Simulation summary

PBEsol gives aluminum orthoniobate (space group Pnc2, #30) (+2.4% uniaxial strain along [100]) a lowest ω_opt(Γ) (< 0 if imaginary) of 148.2 cm⁻¹.
PET-OMAD-S (machine-learned potential) gives SrIr2As2 (space group I4/mmm) a lowest ω_opt(Γ) (< 0 if imaginary) of 87.08 cm⁻¹.
SG4 gives GaAlS2Se (space group Cm, #8) (+1% biaxial strain in the (100) plane, other dimensions held) a lowest ω_opt(Γ) (< 0 if imaginary) of 81.45 cm⁻¹, a direction-averaged optical dielectric constant of 6.024 and an orientationally averaged refractive index in the long-wavelength limit of 2.454.
r2SCAN+D3(BJ) gives HfPt2Se5Te (space group P3m1, #156) a lowest ω_opt(Γ) (< 0 if imaginary) of 19.94 cm⁻¹.
SevenNet-0 (machine-learned potential) gives Ag2Ga2SSe3 (space group C2) (-0.8% biaxial strain in the (001) plane) a lowest ω_opt(Γ) (< 0 if imaginary) of 31.14 cm⁻¹.
PBEsol gives Al4PAs3 (space group R3m) a lowest ω_opt(Γ) (< 0 if imaginary) of 58.84 cm⁻¹, a direction-averaged optical dielectric constant of 9.213, an average κ_L at 300 K of 46.48 W/m·K, a lattice thermal conductivity κ_⊥ (normal to c) at 300 K of 51.42 W/m·K, a direction-averaged lattice contribution to the thermal conductivity at 300 K with every element isotopically pure of 46.48 W/m·K and an orientationally averaged refractive index in the long-wavelength limit of 3.035.
MACE-MPA-0 (machine-learned potential) predicts that Nb2Ti2GeSi (space group P4mm, #99) has a lowest ω_opt(Γ) (< 0 if imaginary) of 97.46 cm⁻¹.
r²SCAN predicts that GeSiN2O (space group Cm, #8) has a lowest ω_opt(Γ) (< 0 if imaginary) of 216.2 cm⁻¹, an average κ_L at 300 K of 70.74 W/m·K and a direction-averaged lattice contribution to the thermal conductivity at 300 K with every element isotopically pure of 75.95 W/m·K.